First-principles data

tetragonal AgCeNSe (space group P4/nmm) by r²SCAN -> Ce–N nearest-neighbor distance 2.29 Å, Ag–Se nearest-neighbor distance 2.77 Å
monoclinic Co4Ir2MoNb (space group Pm), m/n superlattice, m = 1, n = 1 by r²SCAN -> average distance between Mo and its 12 nearest neighbours 2.628 Å, average distance between Nb and its 12 nearest neighbours 2.639 Å
cubic Lu3MgN (space group Pm-3m) by HSE06 -> formation energy -0.76 eV/atom
CaCu2GeSi (space group I4mm) by r²SCAN -> bulk modulus K 94 GPa
Sr3Pd3Sb (space group Cmcm) by r²SCAN -> average QTAIM atomic volume of Sr 20.5 Å3, average QTAIM atomic volume of Pd 29.3 Å3, average QTAIM atomic volume of Sb 33.5 Å3
cubic Ga4As3P (space group P-43m) by r²SCAN+rVV10 -> bulk modulus K 78 GPa
Sc4Au2ZnGa (space group R-3m) by r²SCAN -> V_zz at the Zn nucleus -0.72 ×10²¹ V/m², asymmetry parameter η of the Zn EFG tensor 0.00, absolute value of the nuclear quadrupole coupling constant of zinc 2.12 MHz, highest ν_NQR(Zn) 0.636 MHz, V_zz at the Ga nucleus 0.89 ×10²¹ V/m², asymmetry parameter η of the Ga EFG tensor 0.00
monoclinic Al19Co6U2 (space group C2/m) by r²SCAN -> U 6d orbital occupancy per atom 3.1, DOS-weighted average of E − E_F over occupied U 6d states -3.00 eV, U 5f orbital occupancy per atom 3.0, DOS-weighted average of E − E_F over occupied U 5f states -0.53 eV, Co 3d orbital occupancy per atom 8.1, DOS-weighted average of E − E_F over occupied Co 3d states -2.05 eV